With r2SCAN, we obtain for orthorhombic MgLaH5 [Cmcm] an energy above the ground-state hull of 19 meV per atom, an E_coh per atom of 2.96 eV/atom and a mass per unit volume of 4.04 g/cm3.

With TPSS, we obtain for trigonal W3NbS3Se5 [P3m1] (at 3 gigapascals) an electronic DOS in a window of about ±0.4 eV centered on the Fermi energy of 0.231 states/eV per atom.

With r2SCAN, we obtain for tetragonal Rh4SrAs2 [P4_2/mnm] a real part of the dielectric constant at a wavelength of 633 nm of -8.3 and an imaginary permittivity ε″ at 633 nm of 28.

Calculations on rhombohedral Ni2Sm2Ca [R-3m] (element: Ca) with PBEsol, harmonic yield a lowest zone-centre optic phonon wavenumber calculated with PBEsol (negative when imaginary) of 55 1/cm, an ω_max(Γ) (PBEsol, no NAC) of 297 1/cm, a lowest cell-doubling zone-boundary phonon frequency from PBEsol (imaginary frequencies given as negative) of 17 1/cm, a PBEsol minimum phonon frequency ω_min (negative if imaginary, otherwise set to 0) of 0 1/cm, a maximum phonon frequency (PBEsol) of 302 1/cm and an average phonon frequency (PBEsol) of 128 1/cm.

Calculations on a bilayer with ZrSSe on top of PtTeSe with r2SCAN+rVV10 with HSE06 band edges yield a barrier height for electrons going from PtTeSe to ZrSSe of -0.375 eV.

Calculations on triclinic OsSr3O6 [P-1] with r2SCAN yield an Os–O nearest-neighbor distance of 1.91 angstrom and a Sr–O nearest-neighbor distance of 2.38 angstrom.

Calculations on MgCdSe2 [Pc] with PBEsol yield a formation enthalpy of -0.84 eV/atom.

Calculations on Pd3CrO6 [Cmmm] with r2SCAN (remark: has imaginary modes; without LO-TO splitting) yield a highest phonon wavenumber at q = 0 (without LO–TO splitting) of 714 1/cm.

Calculations on rhombohedral SrBaI2Cl2 [R3m] with LDA (remark: doubtful: it includes the strain energy of another functional's geometry) yield a mixing enthalpy with respect to R-3m BaSrCl4 and R-3m BaSrI4 of 86.94 meV per atom.

Calculations on interstitial Pd in beta-Ga2O3 [C2/m] with r2SCAN with HSE06 band edges (remark: further charges may be stable) yield a number of unpaired electrons in the +4 charge state of 0.00, a number of unpaired electrons in the +2 charge state of 0.00, a number of unpaired electrons in the +1 charge state of 1 and a number of unpaired electrons in the 0 charge state of 0.00.

Calculations on hexagonal ZnDyAsO [P6_3mc] with HSE06 yield a formation enthalpy of -1.84 eV/atom.

With r2SCAN+U+rVV10, we obtain for triclinic Co2RbCsBr8 [P-1] a Vzz(Cs) of -4.98 ×10²¹ V/m², an asymmetry parameter of the electric field gradient at Cs of 0.10, a magnitude of e²qQ/h at the Cs site of 0.413 MHz, a highest zero-field quadrupole resonance frequency of the Cs nuclei of 0.088 MHz, a Vzz(Rb) of -1.01 ×10²¹ V/m² and an asymmetry parameter of the electric field gradient at Rb of 0.17.

With r2SCAN+rVV10, we obtain for In4Al2N5As [P3m1] (on the lattice of In4Ga2N5As) a nearest-neighbor distance averaged over all atoms of 2.075 angstrom and a mean bond length between the Al site and its 4 nearest neighbours of 1.971 angstrom.

With PET-OMat-S (machine-learned potential), we obtain for monoclinic Mo2NbHf [Pm] a wavenumber of the lowest-lying optical phonon at the Brillouin zone centre (negative if imaginary) of 117.1 1/cm.

With r2SCAN, we obtain for the (131) facet of orthorhombic Pd5Co [Cmmm] an electron work function of 5.00 eV.

Calculations on cubic RhRuFeSi [F-43m] with r2SCAN yield a ⟨V_Bader⟩(Fe) of 9.3 Å³, a ⟨V_Bader⟩(Ru) of 15.5 Å³, a ⟨V_Bader⟩(Rh) of 15.4 Å³ and a ⟨V_Bader⟩(Si) of 10.9 Å³.

Calculations on monoclinic SmCs3F6 [C2/m] with r2SCAN shifted to the HSE06 gap yield a refractive index n (λ → ∞) of 1.47, an ion-clamped dielectric constant of 2.17, a n at 589 nm of 1.48, an optical birefringence (λ → ∞) of 0.002, a Δn at 589 nm of 0.002 and a Vd of 81.

Calculations on electrons as charge carriers in rhombohedral C [R-3m] with HSE06 + SOC yield a thermopower at 900 K for a doping level of 1e+18 cm⁻³ of -3 μV/K, a thermopower at 900 K for a doping level of 1e+19 cm⁻³ of -8 μV/K and a thermopower at 900 K for a doping level of 1e+20 cm⁻³ of -46 μV/K.

With r2SCAN+rVV10, we obtain for monoclinic C12H10N4 [P2_1/c] a ⟨V_Bader⟩(C) of 10.0 Å³, a ⟨V_Bader⟩(H) of 6.3 Å³ and a ⟨V_Bader⟩(N) of 15.9 Å³.

Calculations on hexagonal MnFrBr3 [P6_3/mmc] with HSE06 yield a max. abs. magnetic moment per Mn atom (within atomic spheres) of 4.55 μ_B.

Calculations on monoclinic NiY2B4O10 [P2_1/c] (T = 300 K) with r2SCAN+U yield a phonon frequency at which cumulative κ_lat reaches 50% of the total of 82 1/cm and a phonon frequency at which cumulative κ_lat reaches 90% of the total of 221 1/cm.

With PET-OMat-S (machine-learned potential), we obtain for hexagonal Pd2IrLa3Mg3 [P-62m] a cell volume per atom of 23.8 Å^3/atom.

With r2SCAN, we obtain for tetragonal Co4Fe5 [I4/mmm] a ratio of the second-largest to the largest principal plasma energy of 1, a solar absorptance αs (flat surface) of 38 %, a visible light transmission (VLT) at 10 nm film thickness of 26 %, a −ε′/ε″ (250 nm) of 1.09, a reflectance at 250 nm of 62 % and a difference in %R between polarizations (λ = 250 nm) of 1 points.

With MACE-MPA-0 (machine-learned potential), we obtain for trigonal SnCa2Se3 [P-3m1] a wavenumber of the lowest-lying optical phonon at the Brillouin zone centre (negative if imaginary) of 50.58 1/cm.